Computed values

crystal; space group; method; result
Mn2IrSi; F-43m; r²SCAN; "cell volume 212.0 Å³; number of formula units Z 4"
MgIn2Ga6; P6/mmm; r²SCAN; "cell volume 193.0 Å³; number of formula units Z 1; volume per atom 21.44 Å³"
Ag₂SnBiTe₄; P2/m, #10; PET-MAD-S 1.6 (machine-learned potential); "cell volume 232.1 Å³; number of atoms in the cell 8; volume per atom 29.01 Å³"
Ga5InN6; P3m1; PET-OMAD-S+D3(BJ) (machine-learned potential); "cell volume 141.9 Å³; number of atoms in the cell 12"
MgSnSe2; P3m1; SCAN; "cell volume 111.6 Å³; number of formula units Z 1"
MgYPdAg; F-43m; LDA; cell volume (Z = 4) 300.0 Å³
In₃Ga₂AlAs₆; P4̄m2, #115; PBEsol; "cell volume 303.8 Å³; number of formula units Z 1"
(As₄SeS₂)(As₄S₃)₂; Cm, #8; r²SCAN+rVV10; "cell volume 1098 Å³; number of atoms in the cell 42"
ErRh2PtB; P4/mmm; PET-OMat-S (machine-learned potential); "cell volume (Z = 1) 74.92 Å³; volume per atom 14.98 Å³"
C₁₂H₁₅Cl₂NO₄; P1̄, #2; r²SCAN+rVV10; "cell volume 633.1 Å³; number of formula units Z 2"
Na2InVCl6; P1; r²SCAN+U+rVV10; cell volume (10 atoms) 252.3 Å³
NbV₂P; Cmcm, #63; PET-OMat-S (machine-learned potential); "cell volume (16 atoms) 227.4 Å³; volume per atom 14.21 Å³"
Rb₅NaSe₃; Imm2, #44; r²SCAN+rVV10; cell volume (Z = 2) 713.9 Å³
α-CaSiO₃; C2/c, #15; PBE0; "cell volume 1596 Å³; number of formula units Z 24"
ZrTiPd; P4/nmm, #129; r²SCAN; "cell volume 107.9 Å³; number of atoms in the cell 6"
CdO; Fm3̄m, #225; r²SCAN-L; "cell volume 106.5 Å³; number of atoms in the cell 8"
K2SiSe3; P-1; r²SCAN+rVV10; "cell volume 359.8 Å³; number of atoms in the cell 12"
InGaAsSb; P4/mmm, #123; r²SCAN; cell volume (4 atoms) 94.53 Å³
full-Heusler MnRh₂Ti; -; r²SCAN; "cell volume 229.3 Å³; number of formula units Z 4"
Cs₆Au₃Hg; P2₁/m, #11; r²SCAN; cell volume (20 atoms) 1106 Å³
rocksalt BaS; -; AM05; "cell volume 260.0 Å³; number of atoms in the cell 8; volume per atom 32.49 Å³"
BaSr₃O₃; R3m, #160; PBEsol; "cell volume (hexagonal axes) 567.4 Å³; number of atoms in the cell 21"
ZnGeSe₃; C222₁, #20; r²SCAN+rVV10; "cell volume (Z = 4) 494.6 Å³; volume per atom 24.73 Å³"
ZrCu; P4/nmm, #129; LDA; "cell volume 65.66 Å³; number of formula units Z 2"
wurtzite InAs; P6₃mc, #186; PBEsol; "cell volume 112.3 Å³; number of atoms in the cell 4"
Fr₂CsAgF₆; Fm3̄m, #225; r²SCAN; "cell volume 905.9 Å³; number of formula units Z 4"
CuAu-ordered InGaSb₂; -; PBE; "cell volume 132.8 Å³; number of atoms in the cell 4"
ZnNiFeInO₅; P3m1, #156; r²SCAN+U; "cell volume 102.5 Å³; number of formula units Z 1; volume per atom 11.39 Å³"
TiSi5Mo2Ru4; I4/mmm; SevenNet-0 (machine-learned potential); "cell volume 318.7 Å³; number of formula units Z 2; volume per atom 13.28 Å³"
Zn₆TiO₈; Fm3̄m, #225; PBEsol+U; "cell volume (60 atoms) 621.8 Å³; volume per atom 10.36 Å³"
RhPt₃; P4/mmm, #123; SCAN+rVV10; "cell volume 57.64 Å³; number of atoms in the cell 4"
Ge4Se3S; P-1; r²SCAN+D4; "cell volume 372.8 Å³; number of formula units Z 2"